Computed values

According to DFT (r2SCAN), GaFe3Si2 [P212121] has a conventional cell volume (24 atoms) of 279.4 Å³.
According to DFT-PBE, HfTiGeSi3 [C2] has a conventional cell volume of 188.4 Å³ and a number of atoms in the cell of 12.
According to MACE-MPA-0 (machine-learned potential), HfAlCN [R3m] has a conventional cell volume (hexagonal axes) of 130.1 Å³, a number of atoms in the cell of 12 and a volume per atom of 10.84 Å³.
According to DFT (r2SCAN), Li2Ca2IF5 [P4/nmm] has a conventional cell volume (20 atoms) of 296.6 Å³.
At the HSEsol level, Sc16HgSr7Se32 [P1] shows a conventional cell volume of 1490 Å³ and a number of formula units Z of 1.
According to r²SCAN+rVV10, LaIn3Te6 [P4/ncc] has a conventional cell volume of 1432 Å³ and a number of formula units Z of 4.
According to DFT (r2SCAN), ThPt3Be2 [P6/mmm] has a conventional cell volume of 92.88 Å³, a number of formula units Z of 1 and a volume per atom of 15.48 Å³.
At the DFT (r2SCAN) level, Zr2Se [P-3m1] shows a conventional cell volume of 65.98 Å³, a number of formula units Z of 1 and a volume per atom of 21.99 Å³.